r2SCAN+SOC predicts that Cd4SbAsI2 (I-4, tetragonal) has a unit cell volume (16 atoms) of 576.6 Å³.
PET-OMAD-S (machine-learned potential) predicts that Rb5H3Cl2 (C2/m) has a cell volume V (Z = 2) of 595.1 Å³.
GFN1-xTB (tight binding) predicts that Ge3Si (C2/m, monoclinic) has a unit cell volume (16 atoms) of 379.4 Å³.
SevenNet-0 (machine-learned potential) gives RbAcTe2 (P63/mmc) a unit cell volume (Z = 2) of 351.2 Å³.
r2SCAN predicts that CoNiPt6Si8 (Cm) has a unit cell volume (32 atoms) of 455.0 Å³.
PET-OMat-S+D3(BJ) (machine-learned potential) predicts that W4S3Se5 (P3m1, trigonal) has a cell volume (12 atoms) of 228.5 Å³.
PBE+D3(BJ) predicts that HfPtS2Se2 (Pm) has a cell volume of 125.7 Å³, a number of atoms in the cell of 6 and a volume per atom of 20.95 Å³.
PBEsol predicts that Ge (Cmcm, orthorhombic) has a volume of the conventional unit cell of 589.7 Å³ and a number of atoms in the cell of 24.
LDA gives ZnHg3CdMgTe6 (P1, triclinic) a unit cell volume of 385.5 Å³ and a number of formula units Z of 1.
PBE gives YZrBi (I4/mmm) a cell volume V (12 atoms) of 319.9 Å³.
MACE-MPA-0 (machine-learned potential) predicts that pseudocubic Si3P4 (P-43m, cubic) has a conventional cell volume (7 atoms) of 132.4 Å³.
r2SCAN predicts that Al6Cu2NiPt (P3m1, trigonal) has a volume of the unit cell (10 atoms) of 146.9 Å³ and a volume per atom of 14.69 Å³.
PBE predicts that SnEuNP (P3m1, trigonal) has a conventional cell volume (Z = 1) of 93.11 Å³.
rVV10 predicts that Mo3S5Se (R3) has a unit cell volume (hexagonal axes, Z = 3) of 527.1 Å³ and a volume per atom of 19.52 Å³.
PET-OMat-S (machine-learned potential) gives Nb2IrAl3 (P63/mmc) a unit cell volume (Z = 2) of 189.1 Å³ and a volume per atom of 15.76 Å³.
MACE-MPA-0 (machine-learned potential) gives CuAu3 (Pm-3m, cubic) a conventional cell volume of 66.87 Å³, a number of formula units Z of 1 and a volume per atom of 16.72 Å³.
MACE-MPA-0 (machine-learned potential) predicts that HgYOSe (C2) (remark: doubtful) has a volume of the unit cell of 369.6 Å³ and a number of formula units Z of 4.
r2SCAN+rVV10 gives K2NiCl6 (Fm-3m) a unit-cell volume (Z = 4) of 845.3 Å³.
r2SCAN+rVV10 predicts that BeSi2Sb2 (C2/c, monoclinic) has a conventional cell volume (Z = 16) of 1864 Å³.
r2SCAN predicts that Ga4Ni4NbTa3 (P-43m, cubic) has a cell volume of 185.3 Å³ and a number of atoms in the cell of 12.
PET-OMat-S (machine-learned potential) gives Cd6Te2S3Se (Cm) a cell volume V (24 atoms) of 718.0 Å³ and a volume per atom of 29.92 Å³.
r2SCAN gives SnGe2C2 (Imm2, orthorhombic) a unit cell volume (20 atoms) of 323.3 Å³ and a volume per atom of 16.17 Å³.
EAM (force field) gives PdCo (R-3m, rhombohedral) a cell volume V (hexagonal axes) of 79.26 Å³, a number of formula units Z of 3 and a volume per atom of 13.21 Å³.
r2SCAN+D3(BJ)-ATM+SOC predicts that TiZrHf2N4 (P-6m2, hexagonal) has a cell volume (8 atoms) of 89.18 Å³ and a volume per atom of 11.15 Å³.
PBEsol predicts that Bi2AuY (P4/nmm, tetragonal) has a unit-cell volume of 201.8 Å³ and a number of formula units Z of 2.
PET-OMat-S+D3(BJ) (machine-learned potential) gives GaCuI4 (P2/m, monoclinic) a volume of the conventional unit cell (6 atoms) of 181.0 Å³.
PBE predicts that Zn2Sc (I4_1/amd, tetragonal) has a unit cell volume of 416.2 Å³ and a number of formula units Z of 8.
PET-OMat-S+D3(BJ) (machine-learned potential) gives VNa3O4 (I-42m, tetragonal) a cell volume V (16 atoms) of 238.6 Å³.
PET-OMat-S (machine-learned potential) gives SrMgAu (Pnma) a cell volume V of 321.6 Å³ and a number of formula units Z of 4.
SevenNet-l3i5 (machine-learned potential) predicts that In3Ni4Y2 (P-3m1, trigonal) has a volume of the conventional unit cell (9 atoms) of 161.9 Å³ and a volume per atom of 17.99 Å³.
r2SCAN gives chalcopyrite CuAlSe2 (I-42d) a volume of the unit cell (Z = 4) of 345.8 Å³.
r2SCAN predicts that Al2Zn5Ti4 (P2/m, monoclinic) has a unit cell volume (11 atoms) of 171.9 Å³ and a volume per atom of 15.63 Å³.